formula	space group	method	result
BaPdCuSb2	I-4m2	r²SCAN+rVV10	cell volume 241.2 Å³; number of atoms in the cell 10
MgZrPd2Ga2	P-3m1	DFT-r2SCAN	cell volume (6 atoms) 101.1 Å³
CuGeAl2S5	P3m1, #156	DFT (LDA)	volume of the unit cell (Z = 1) 150.8 Å³; volume per atom 16.76 Å³
LiF	Fm-3m	SCAN	unit-cell volume 64.36 Å³; number of formula units Z 4; volume per atom 8.045 Å³
cassiterite (SnO2)	-	LAK	volume of the unit cell (Z = 2) 73.40 Å³
MgSnN2	P3m1, #156	PET-MAD-S 1.6 (machine-learned potential)	unit-cell volume 56.35 Å³; number of formula units Z 1
Zr2Ir6B	Fm-3m, #225	DFT-PBEsol	cell volume (36 atoms) 518.1 Å³
IrNiCuAl	F-43m	DFT-r2SCAN	unit cell volume (Z = 4) 197.5 Å³; volume per atom 12.34 Å³
Mn3NiAl4	Fmmm, #69	PET-OMat-S (machine-learned potential)	cell volume (Z = 8) 813.2 Å³
Ca3Ag	Pnma, #62	DFT-PBE	unit cell volume (16 atoms) 549.8 Å³
HfZrPt2Se4Te4	C2/m, #12	r²SCAN+rVV10	cell volume 608.4 Å³; number of formula units Z 2; volume per atom 25.35 Å³
La2O	P4/mmm, #123	DFT-r2SCAN	unit cell volume 69.24 Å³; number of atoms in the cell 3